DFT results

Calculations on PdCoCrSrP3 in Cmcm, orthorhombic with r²SCAN yield a cell volume V (Z = 4) of 479.1 Å³.

Calculations on NbY2LaO7 in Cmcm, orthorhombic with SevenNet-0+D3(BJ) (machine-learned potential) yield a cell volume V (Z = 4) of 603.5 Å³ and a volume per atom of 13.71 Å³.

Calculations on ZnMgO2 in Pmn21, orthorhombic with PBE yield a cell volume V of 102.5 Å³ and a number of formula units Z of 2.

Calculations on TaBa2N3 in C2/c, monoclinic with r2SCAN+rVV10 yield a cell volume V (48 atoms) of 957.1 Å³.

Calculations on Mo4W3Ta in Pmmm, orthorhombic with HISS yield a cell volume V (8 atoms) of 126.0 Å³.

With r2SCAN+rVV10, we obtain for C9H9Br3N2O3 in P-1, triclinic a cell volume V of 609.4 Å³ and a number of formula units Z of 2.

Calculations on PbBeSTe in R3m, rhombohedral with LDA yield a cell volume V (hexagonal axes, 12 atoms) of 264.9 Å³.

With vdW-DF-C09, we obtain for MgSc3O in Pm-3m, cubic a cell volume V (Z = 1) of 88.27 Å³.

With r²SCAN, we obtain for Mo2TaSi6 in C2/m, monoclinic a cell volume V (Z = 2) of 247.7 Å³.

With r²SCAN, we obtain for Re3Si in Fm-3m, cubic a cell volume V of 224.4 Å³, a number of atoms in the cell of 16 and a volume per atom of 14.03 Å³.

With r2SCAN+D3(BJ), we obtain for Rh2O3(II)-type Ga2O3 a cell volume V of 186.2 Å³ and a number of atoms in the cell of 20.

Calculations on SnCu2SiAs4 in I-4, tetragonal with r²SCAN yield a cell volume V (16 atoms) of 352.2 Å³.

Calculations on Pb3Cu3Se5Te in P3m1, trigonal with SevenNet-l3i5 (machine-learned potential) yield a cell volume V of 285.0 Å³ and a number of atoms in the cell of 12.

With r²SCAN, we obtain for Zn2AuRh in P4/mmm, tetragonal a cell volume V (4 atoms) of 57.52 Å³.

With r2SCAN+D4, we obtain for MoNbSe in P4/nmm, tetragonal a cell volume V (6 atoms) of 110.9 Å³.

Calculations on HfInNaF6 in P-31c, trigonal with r²SCAN yield a cell volume V (Z = 2) of 330.8 Å³ and a volume per atom of 18.38 Å³.

With r²SCAN, we obtain for NaI3Br3 in P1, triclinic a cell volume V (Z = 2) of 528.4 Å³.

Calculations on AlIn5P3Sb3 in Amm2, orthorhombic with PBEsol yield a cell volume V of 565.1 Å³ and a number of formula units Z of 2.

With vdW-DF2, we obtain for CaSnSe2 in P4/mmm a cell volume V (4 atoms) of 118.1 Å³ and a volume per atom of 29.52 Å³.

With WC, we obtain for ZnNaAsO4 in I-4, tetragonal a cell volume V (Z = 2) of 208.8 Å³.

With r²SCAN, we obtain for AuTa4 in Fmmm, orthorhombic a cell volume V of 356.6 Å³ and a number of atoms in the cell of 20.

Calculations on SnIn5 in C2/m, monoclinic with r²SCAN yield a cell volume V (Z = 2) of 319.4 Å³.

Calculations on NiSc4N4 in I4/mmm with r²SCAN yield a cell volume V of 208.3 Å³, a number of atoms in the cell of 18 and a volume per atom of 11.57 Å³.

With PET-OMat-S (machine-learned potential), we obtain for In4HgSb4Se in R3m, rhombohedral a cell volume V (hexagonal axes, Z = 3) of 1067 Å³.

Calculations on Al2GaP3 in Cm, monoclinic with PBE yield a cell volume V (24 atoms) of 500.7 Å³.

Calculations on Hg2SnSTe2 in P3m1, trigonal with vdW-DF-cx yield a cell volume V (6 atoms) of 192.1 Å³.

With PBEsol, we obtain for Ni20Mg3B6 in Fm-3m, cubic a cell volume V (116 atoms) of 1140 Å³ and a volume per atom of 9.830 Å³.

With r²SCAN, we obtain for PtRuBaO6 in P-31c, trigonal a cell volume V of 272.2 Å³ and a number of formula units Z of 2.

Calculations on Rh2HfP2 in P-3m1, trigonal with r²SCAN yield a cell volume V (5 atoms) of 77.39 Å³ and a volume per atom of 15.48 Å³.

Calculations on Cr2FeS4 in C2/m, monoclinic with r2SCAN+rVV10 yield a cell volume V of 229.5 Å³ and a number of atoms in the cell of 14.

Calculations on Ir6WNb in P-3m1, trigonal with PBEsol yield a cell volume V of 231.6 Å³ and a number of atoms in the cell of 16.

Calculations on MoLaRa2O6 in Fm-3m, cubic with PBEsol yield a cell volume V (Z = 4) of 642.7 Å³.